compound & space group & case & functional & result & experimental value \\
\hline
Be9Co2Ge & No. 115 & double counting: fixed, bands: r2scan, kelvin: 600 & r2SCAN+DMFT at 600 K with a fixed double counting & magnetic ions' share of the states at the poorer edge of the gap by DMFT, taken as 0 if there is no gap or a wide band sets it 0.00 %; electronic heat capacity coefficient by DMFT 4 mJ/(mol K²) & - \\
CaTiO3 & P21/c & - & r2SCAN meta-GGA & vibrational entropy (50 K) 4.5 J/(mol K); vibrational entropy (100 K) 19.5 J/(mol K); vibrational entropy (200 K) 57.5 J/(mol K); vibrational entropy (298 K) 91.5 J/(mol K); vibrational entropy (600 K) 166.0 J/(mol K); vibrational entropy (1000 K) 226.5 J/(mol K) & CaTiO3 (perovskite, Pnma): standard entropy = 93.722 J/(mol K) (298 K) \\
HfTi2Zn3(110) surface & No. 123 & film thickness 8.9 Å & PBEsol+DMFT & electronic heat capacity coefficient γ 12.804 mJ/(mol K²) & - \\
Cs2S2 & No. 71 & - & r2SCAN+rVV10 & isochoric heat capacity (50 K) 56.4 J/(mol K); isochoric heat capacity (100 K) 79.2 J/(mol K); isochoric heat capacity (200 K) 91.2 J/(mol K); isochoric heat capacity (298 K) 95.2 J/(mol K); isochoric heat capacity (600 K) 98.4 J/(mol K); isochoric heat capacity (1000 K) 99.2 J/(mol K) & - \\
MoSe3TeV & No. 156 & - & PBEsol+DMFT & electronic heat capacity coefficient γ 17.514 mJ/(mol K²) & - \\
B8Cr3V & No. 191 & - & PBEsol+DMFT & electronic heat capacity coefficient γ 56.27 mJ/(mol K²) & - \\
CaMg3 & No. 225 & - & r2SCAN meta-GGA & energy above hull 44 meV/atom; cohesive energy 1.86 eV/atom; states at Fermi level 0.46 per eV per atom; unenhanced Sommerfeld coefficient 4.36 mJ/(mol K²); density 1.81 g/cm³ & - \\
Mn4P2Sc(001) surface & No. 136 & film thickness 9.1 Å & PBEsol+DMFT & electronic heat capacity coefficient γ 23.793 mJ/(mol K²) & - \\